Compound  Symmetry  Method  Result
Sc2AsSe  P4/mmm, #123  PBEsol  unit cell volume (Z = 1) 78.99 Å³
Hg4Sn4S2Te5Se  P2/m, #10  r²SCAN  unit cell volume 440.1 Å³; number of atoms in the cell 16; volume per atom 27.51 Å³
B2PN  Amm2  LDA  unit cell volume 94.86 Å³; number of formula units Z 2; volume per atom 11.86 Å³
Sc2InAlN4  P3m1, #156  PBEsol  unit cell volume 107.6 Å³; number of formula units Z 1; volume per atom 13.45 Å³
Ba2In2Se5  Pbca, #61  HSEsol  unit cell volume 2174 Å³; number of atoms in the cell 72
VSn  I4/mmm, #139  LDA  unit cell volume (Z = 4) 145.1 Å³; volume per atom 18.13 Å³
PtAuF6  C2/c, #15  r²SCAN  unit cell volume 452.8 Å³; number of atoms in the cell 32
SrZnGaSi5As2  P-3m1  r²SCAN  unit cell volume (Z = 2) 433.2 Å³
TaW2Si6  C2/m  PBEsol  unit cell volume 246.7 Å³; number of atoms in the cell 18; volume per atom 13.71 Å³
LuSn2NbO6  R3m, #160  r²SCAN  unit cell volume (hexagonal axes, 30 atoms) 441.6 Å³
Mg5Hg3S4Se4  R3m  PBE  unit cell volume (hexagonal axes) 1266 Å³; number of formula units Z 3; volume per atom 26.37 Å³
Nb2CrSi6  C222, #21  PBEsol  unit cell volume (18 atoms) 243.8 Å³
ScGa3N4  Cm, #8  HSE06  unit cell volume 193.8 Å³; number of atoms in the cell 16
La2Pd9Au  P4/mmm, #123  r²SCAN  unit cell volume (12 atoms) 210.8 Å³
Sm3BiO3  P42/mnm  r²SCAN  unit cell volume 571.2 Å³; number of atoms in the cell 28
SrCaCuO3  Imm2, #44  r²SCAN  unit cell volume (Z = 2) 161.6 Å³
K3RbCu2Sb2  Pm, #6  r²SCAN  unit cell volume (8 atoms) 267.2 Å³; volume per atom 33.40 Å³
W4Ru3Co  I4/mmm, #139  PBEsol  unit cell volume 226.1 Å³; number of atoms in the cell 16; volume per atom 14.13 Å³
9R-BaRuO3  R-3m  vdW-DF3-opt1  unit cell volume (hexagonal axes) 607.1 Å³; number of formula units Z 9; volume per atom 13.49 Å³
fluorite-type ScH2  Fm-3m, #225  PBEsol  unit cell volume (Z = 4) 105.7 Å³
Nb4GaSb2  I4/mcm, #140  r²SCAN  unit cell volume (28 atoms) 547.3 Å³
ZrTi3Pt4Pd8  I4/mmm, #139  PET-OMAD-S (machine-learned potential)  unit cell volume 475.4 Å³; number of formula units Z 2
TiO  P63/mmc, #194  PET-MAD-S 1.6 (machine-learned potential)  unit cell volume (4 atoms) 38.15 Å³
naquite (FeSi)  -  r²SCAN-L  unit cell volume 86.72 Å³; number of formula units Z 4; volume per atom 10.84 Å³